Computed values

- HfNi5Ge (space group P4/mmm): r²SCAN elastic constant (C11) 253 GPa, elastic constant (C12) 152 GPa, elastic constant (C13) 144 GPa, elastic constant (C33) 253 GPa, elastic constant (C44) 82.5 GPa, elastic constant (C66) 85.5 GPa
- MnNi9Ga2 (space group P4/mmm): r²SCAN elastic constant (C11) 266 GPa, elastic constant (C12) 161 GPa, elastic constant (C13) 160 GPa, elastic constant (C33) 260 GPa, elastic constant (C44) 133 GPa, elastic constant (C66) 136 GPa